HSE06 + SOC predicts that electrons in tetragonal Cs2PtCl4 (cesium tetrachloroplatinate) (P4/mmm) has a S (900 K, doping 1e+18 cm⁻³) of -697 μV K⁻¹, a S (900 K, doping 1e+19 cm⁻³) of -498 μV K⁻¹, a S (900 K, doping 1e+20 cm⁻³) of -300 μV K⁻¹ and a S (900 K, doping 1e+21 cm⁻³) of -106 μV K⁻¹.
r2SCAN+rVV10 gives IrIBr6 (C2/m) a L* (CIELAB colour) of 49, a CIELAB a* of 5, a CIELAB b* (+ yellow, − blue) of -1 and a CIELAB chroma C* of 5.
r²SCAN predicts that trigonal Li2LaYCu4P4 (P-3m1) (superlattice with a 1 + 1 repeat) has a formation enthalpy of -0.92 eV per atom.
r2SCAN+U predicts that rhombohedral Ca4NiO6 (R-3c) has an rms vibrational amplitude of calcium along a single axis at T = 298 K of 0.076 angstrom, an rms vibrational amplitude of nickel along a single axis at T = 298 K of 0.055 angstrom and an rms vibrational amplitude of oxygen along a single axis at T = 298 K of 0.077 angstrom.